Calculated properties

compound & symmetry & theory & result \\
\hline
Ac$_2$Te$_3$S$_2$ & Cmcm, no. 63 & r2SCAN & cell volume 855.4 Å³; number of formula units Z 4; volume per atom 30.55 Å³ \\
Pd6GeSi2 & P-6 & MACE-MPA-0 (machine-learned potential) & cell volume (Z = 1) 133.1 Å³ \\
Sn$_5$S$_2$Se$_3$ & R$\bar{3}$m, no. 166 & r2SCAN & unit-cell volume (hexagonal axes) 783.0 Å³; number of formula units Z 3 \\
lanthanum hexaboride & Pm$\bar{3}$m, no. 221 & PBE & cell volume V 71.69 Å³; number of formula units Z 1 \\